Computed values

Task: estimate the r2SCAN+rVV10 with HSE06 band edges result for a ZrN(100)/KLaTe2(10-14) Schottky contact (remark: this method failed a lab check: a barrier's change between two metals on one substrate).
Answer: n-type barrier height 0.194 eV and p-type barrier height 1.77 eV

Q: What does r2SCAN+rVV10 with HSE06 band edges give for the Bi(0001)–1L GaSe interface (remark: this method failed a lab check: a barrier's change between two contacts, against spectra)?
A: The n-type barrier height is 0.667 eV and the p-type barrier height is 2.32 eV.